formula & space group & method & remark & result \\
\hline
CrPtS4 & P2/m & rev-vdW-DF2 & - & cell volume (Z = 1) 104.8 Å³ \\
SnSiO4 & F-43m & SevenNet-l3i5 (machine-learned potential) & - & cell volume 546.2 Å³; number of formula units Z 4 \\
LiMnPO4 (lithium manganese phosphate) & Pnma, #62 & r2SCANh & - & cell volume 297.9 Å³; number of formula units Z 4; volume per atom 10.64 Å³ \\
K3 S3 Si1 & C2/m, #12 & r2SCAN+rVV10 & - & cell volume (28 atoms) 751.2 Å³; volume per atom 26.83 Å³ \\
Br2 Cl1 Sc1 & Pm, #6 & DFT (PBE) & doubtful: it relaxed to a cell whose proportions differ from the given one's by over 8% & cell volume 319.5 Å³; number of atoms in the cell 8; volume per atom 39.94 Å³ \\
Pd2PtTl3 & Cmmm & r2SCAN meta-GGA & - & cell volume 260.3 Å³; number of atoms in the cell 12 \\
RbTaO3 (rubidium tantalate) & Amm2, #38 & r2SCANh & - & cell volume (Z = 2) 131.9 Å³ \\
Co4MgGe & P-6m2 & DFT (PBE) & - & cell volume 72.84 Å³; number of atoms in the cell 6; volume per atom 12.14 Å³ \\
Hg1 Zr5 & P4/mmm, #123 & rev-vdW-DF2 & - & cell volume 135.5 Å³; number of formula units Z 1; volume per atom 22.58 Å³ \\
Ni1 Pd1 Si2 & P4mm, #99 & SevenNet-0 (machine-learned potential) & - & cell volume 52.36 Å³; number of formula units Z 1 \\
AlB2-type scandium diboride & - & r2SCAN meta-GGA & - & cell volume (3 atoms) 30.15 Å³ \\
Ca3 Ge1 O6 & Cmc21, #36 & r2SCAN+rVV10 & - & cell volume 519.6 Å³; number of formula units Z 4 \\
AgNCO & P21/m & PET-MAD-S 1.6+D3(BJ) (machine-learned potential) & - & cell volume 112.4 Å³; number of formula units Z 2 \\
As3 Pb2 Sb3 Sn1 Zn3 & Cm, #8 & PET-MAD-S 1.6 (machine-learned potential) & - & cell volume 696.1 Å³; number of formula units Z 2 \\
C24H16S2 & P21/c, #14 & HSE06+D3 & - & cell volume 833.9 Å³; number of atoms in the cell 84; volume per atom 9.928 Å³ \\
Ge1 O4 Ti1 & Cmmm, #65 & DFT (PBEsol) & - & cell volume (12 atoms) 119.2 Å³ \\